Calculated properties

As₂Se₂S (space group C2/m, monoclinic) by r2SCAN+rVV10 → m_h* along b 0.27 m0, hole effective mass m_h* at 11° from [001] 0.81 m0, hole mass 11° off the bc-plane normal 2.4 m0
body-centered tetragonal In(110)/cubic Ba₃SnO(100) junction by r2SCAN+rVV10 → W_sep 1.34 J m⁻², smallest cross-interface atomic separation 3.64 Å, Φ(In) − Φ(Ba₃SnO) 1.49 eV
CoNi₂ (space group Immm, orthorhombic) by DFT-r2SCAN → intraband plasma frequency 6.82 eV, root-mean-square Fermi velocity 5.02 ×10⁵ m/s, ρλ 6.84 ×10⁻¹⁶ Ω m², smallest principal plasma frequency 6.41 eV, maximum plasma frequency 7.52 eV, resistivity–mean free path product along the best axis 4.89 ×10⁻¹⁶ Ω m²
NbNi₃Zn₂ (space group P4/mmm, tetragonal) by DFT-r2SCAN → stiffness matrix element C11 258 GPa, stiffness matrix element C12 130 GPa, stiffness matrix element C13 161 GPa, stiffness matrix element C33 219 GPa, stiffness matrix element C44 124 GPa, stiffness matrix element C66 73.2 GPa